We ran r²SCAN on InIr₅Mg₂Si₂ [P4/mbm] and found that its formation energy per atom is -0.54 eV atom⁻¹.
We ran MACE-MPA-0 (machine-learned potential) on stannite-type ZnCu₂GeSe₄ ((001)-plane biaxial strain: -1%) and found that its lowest optical-branch frequency at the BZ center (negative for an imaginary mode) is 61.50 cm^-1.
We ran r²SCAN on Sn₂ZnMgSr [I-4m2] and found that its L* is 80, its colour parameter a* is -5, its CIELAB b* is 2 and its chroma (C*_ab) is 5.
When BaAl2Hf2O8 [P-3] (on the lattice of BaAl2Ti2O8) is calculated with GW (G0W0 from PBEsol), the calculated band gap is 6.10 eV.